Computed values

| crystal | space group | case | functional | remark | surface energy σ [J/m²] | measured |
|---|---|---|---|---|---|---|
| Ca3PN | Pm-3m | (310) surface | r2SCAN | - | 1.01 | - |
| SnVO4 | Cmmm | (010) face | r2SCAN+U+rVV10 | - | 1.16 | - |
| malayaite (CaSnSiO5) | - | (110) face, O-terminated, with CaSiO beneath | r2SCAN | - | 1.31 | - |
| HfCuGe2 | P4/nmm | (113) face | r2SCAN | - | 1.55 | - |
| ZnPo | F-43m | (110) face, 15.5-Å-thick slab | r2SCAN | - | 0.25 | - |
| NaCa2SbO | P4/mmm | (101) surface | r2SCAN+rVV10 | - | 0.95 | - |
| Zr5Te4 | I4/m | (120) surface | r2SCAN | - | 0.63 | - |
| Fe6GaGe | P4/mmm | (112) face, Fe6GaGe-terminated, with Fe6GaGe beneath | r2SCAN | - | 1.88 | - |
| Ca2Bi | I4/mmm | (110) surface, ending in half a plane of Ca over CaBi | r2SCAN+rVV10 | - | 0.69 | - |
| MgY2Te4 | C2/m | (010) face, 6.4-Å-thick slab | r2SCAN | - | 0.58 | - |
| Cu3BeTe4 | I-42m | (116) surface | r2SCAN+rVV10 | perhaps lowered by a distortion | 0.56 | - |
| YAlC | Cmcm | (110) face, 6.5-Å-thick slab | r2SCAN | - | 1.93 | - |
| δ-FeAl3Si2 | Pbcn | (100) face, without spin polarization | r2SCAN | - | 1.42 | - |
| 3C-SiC | F-43m | (100) surface | r2SCAN | may be polar | 3.57 | SiC (hexagonal, P63mc): mean surface energy 3 J/m² |
| CdPo | F-43m | (110) face | r2SCAN+rVV10 | - | 0.31 | - |
| Hf2GaC | R-3m | (11-20) face, 9.8-Å-thick slab | rev-vdW-DF2 | doubtful: it includes the strain energy of another functional's geometry | 2.68 | - |